crystal, space group, case, functional, result
monoclinic Mg2VTaN4, P2/m, keeping the Mg2TiTaN4 lattice, r2SCAN, mean nearest-neighbor separation 2.130 Å; average of the 6 shortest interatomic distances from the V site 2.124 Å
hexagonal SrAl2Si2, P6_3/mmc, -, r2SCAN, E_form -0.34 eV/atom